With r²SCAN, we obtain for B2 RuGa (Pm-3m) a conventional cell volume of 27.06 Å³, a number of formula units Z of 1 and a volume per atom of 13.53 Å³.
With r²SCAN, we obtain for MgMn<sub>4</sub>SeTe<sub>4</sub> (#160) a unit-cell volume (hexagonal axes, 30 atoms) of 938.3 Å³.
With r²SCAN+U, we obtain for FeO<sub>4</sub>P (#5) a unit cell volume (36 atoms) of 695.2 Å³ and a volume per atom of 19.31 Å³.
Calculations on Ga<sub>2</sub>O<sub>4</sub>SeTi (#72) with r²SCAN+U+rVV10 yield a unit cell volume of 848.6 Å³ and a number of formula units Z of 8.
Calculations on OSn (#31) with rev-vdW-DF2 (remark: doubtful: it relaxed to a cell whose proportions differ from the given one's by over 8%) yield a cell volume V (4 atoms) of 78.57 Å³ and a volume per atom of 19.64 Å³.
Calculations on Rb2Ag2HfSe4 (C222) with LDA yield a volume of the conventional unit cell of 490.0 Å³, a number of atoms in the cell of 18 and a volume per atom of 27.22 Å³.
With r²SCAN, we obtain for Ti3Mo2Co (P4/mmm) a unit cell volume of 89.48 Å³, a number of atoms in the cell of 6 and a volume per atom of 14.91 Å³.
With LDA, we obtain for In<sub>2</sub>Ir<sub>2</sub>Sr (#69) a cell volume V (20 atoms) of 434.6 Å³.
Calculations on IrSr (#63) with r²SCAN yield a volume of the conventional unit cell (Z = 4) of 223.4 Å³.
With r²SCAN, we obtain for Ir<sub>2</sub>Si<sub>2</sub>Zr (#139) a unit cell volume (10 atoms) of 154.7 Å³.
With PET-OMAD-S (machine-learned potential), we obtain for Ca<sub>3</sub>Ge<sub>2</sub>In<sub>3</sub>Ir (#189) a unit cell volume of 200.1 Å³ and a number of atoms in the cell of 9.
With r²SCAN+U+rVV10, we obtain for AgBrCl<sub>6</sub>Mn (#5) a unit cell volume (Z = 2) of 518.6 Å³.
Calculations on IrO<sub>5</sub>V (#62) with r²SCAN+U yield a cell volume of 428.1 Å³ and a number of formula units Z of 4.
With r²SCAN, we obtain for C<sub>2</sub>TaV (#160) a conventional cell volume (hexagonal axes, 12 atoms) of 151.4 Å³.
With r²SCAN-L, we obtain for wurtzite-derived N<sub>3</sub>PZn<sub>2</sub> a unit-cell volume of 253.0 Å³ and a number of atoms in the cell of 24.
Calculations on Mo<sub>2</sub>S<sub>3</sub> (#11) with RPBE yield a volume of the unit cell (10 atoms) of 172.1 Å³.